First-principles data

formula & space group & method & result \\
\hline
delafossite AgNiO₂ & R3̄m & r2SCAN+U & electric field gradient (EFG) V_zz at silver nuclei -17.0 ×10²¹ V/m²; EFG asymmetry parameter η at the Ag site 0.00; electric field gradient (EFG) V_zz at nickel nuclei 0.06 ×10²¹ V/m²; EFG asymmetry parameter η at the Ni site 0.00; Ni quadrupolar coupling magnitude 0.231 MHz; highest nuclear quadrupole resonance frequency of nickel 0.115 MHz \\
orthorhombic BaFeF₅ & P2₁2₁2₁ & DFT-HSE06 & theoretical smallest direct band-gap energy E_g,dir 5.09 eV; theoretical fundamental gap including spin–orbit effects 5.07 eV \\
La4IrGe & P21/m & DFT-r2SCAN & average QTAIM atomic volume of La 28.1 Å^3; average QTAIM atomic volume of Ir 35.6 Å^3; average QTAIM atomic volume of Ge 37.0 Å^3 \\
PtCoSi2 & P21 & DFT-PBEsol & E_f -0.53 eV atom⁻¹ \\
Gd2Mo3O12 & P-421m & DFT-r2SCAN & Pugh's ductility index (B/G) 2.03; longitudinal sound velocity 4.80 km/s; shear wave velocity 2.62 km/s; mean sound velocity v_m 2.92 km/s; θ_D 336 K; minimum lattice contribution to the thermal conductivity 0.83 W/(m K) \\
rhombohedral TlYSe₂ & R3̄m & r2SCAN+rVV10 and r2SCAN & conduction-band Fröhlich electron–phonon coupling constant 2.29; binding energy of the electron polaron 48 meV; polaron mass for electrons 1.4 mₑ; hole polaron coupling constant (Froehlich alpha) 1.22; hole polaron binding energy 26 meV; polaron mass for holes 0.34 mₑ \\
monoclinic C₁₆H₁₀F₂N₂ & P2₁/c & r2SCAN+rVV10 shifted to the HSE06 gap & index of refraction at 589 nm along a principal axis tilted 15° from a 1.60; refractive index n_b at 589 nm 2.00; refractive index n for 589 nm light polarised at 13° to the c axis 2.36 \\
Cd4MgHgSe4Te2 & Pmm2 & DFT-HSE06 & average volume per atom 30.7 Å3/atom \\
ilmenite KSbO₃ & - & DFT-HSE06 & theoretical electronic band gap 4.64 eV \\
Zr2SiSb3 & P-4m2 & DFT-r2SCAN & mean imaginary part of the interband dielectric function from 800 to 2500 nm 18 \\
ThOsH6 & R-3m & DFT-r2SCAN & Th 6d electron count per atom (filled states) 2.2; normalized first moment of the occupied Th 6d projected density of states about the VBM -3.32 eV; Th 5f electron count per atom (filled states) 0.6; normalized first moment of the occupied Th 5f projected density of states about the VBM -1.51 eV; Os 5d electron count per atom (filled states) 7.1; normalized first moment of the occupied Os 5d projected density of states about the VBM -1.67 eV \\
orthorhombic CoAlB & Pmmm & DFT-r2SCAN & mass density 5.58 g/cm^3; energy relative to competing phases 92 meV per atom; cohesive energy (E_coh) 5.10 eV atom⁻¹; DOS at E_F 0.25 per eV per atom \\